DFT results

* SrGaP [Pnma, no. 62]: SevenNet-l3i5 (machine-learned potential) cell volume V 294.9 Å³, number of atoms in the cell 12
* L21 NbCo₂Al: DFT-r2SCAN conventional cell volume 209.1 Å³, number of atoms in the cell 16
* ordered Ge₁.₅Si₁.₅N₄ [C2, no. 5]: DFT-PBE conventional cell volume (28 atoms) 301.2 Å³
* FrYCuS₃ [Cmcm, no. 63]: r²SCAN+rVV10 unit-cell volume 641.8 Å³, number of atoms in the cell 24
* TcPt₂ [Immm, no. 71]: DFT-r2SCAN unit cell volume 88.62 Å³, number of atoms in the cell 6
* LaCu5Ge3 [Cmcm]: DFT-r2SCAN unit cell volume (36 atoms) 578.9 Å³, volume per atom 16.08 Å³
* Zn₃AsSb [Pm-3m, no. 221]: vdW-DF-C09 unit-cell volume 110.1 Å³, number of atoms in the cell 5, volume per atom 22.01 Å³
* ordered Zn₀.₂₅Cd₀.₇₅Te [P-43m, no. 215]: DFT-PBEsol cell volume 261.0 Å³, number of atoms in the cell 8, volume per atom 32.62 Å³
* GaAl₃P₂As₂ [Amm2, no. 38]: BEEF-vdW cell volume (16 atoms) 356.5 Å³, volume per atom 22.28 Å³
* ScHfN [P-6m2, no. 187]: DFT-HSE06 unit-cell volume 92.80 Å³, number of formula units Z 2
* Al3AsSb2 [I-4m2]: DFT-PBEsol unit cell volume 323.4 Å³, number of atoms in the cell 12
* NbPt₂Zn₃ [P4/mmm, no. 123]: HSE12s conventional cell volume 89.28 Å³, number of atoms in the cell 6, volume per atom 14.88 Å³
* LiPt [P-6m2, no. 187]: DFT-PBE cell volume (Z = 1) 27.88 Å³
* RbMn₂AlO₆ [P-31m, no. 162]: r²SCAN+rVV10 cell volume 139.6 Å³, number of atoms in the cell 10
* LaTa₂N₄ [Pnma, no. 62]: DFT-r2SCAN unit-cell volume 350.6 Å³, number of formula units Z 4
* ordered TiTa₂.₅Nb₀.₅ [I4/mmm, no. 139]: TM unit cell volume (16 atoms) 281.7 Å³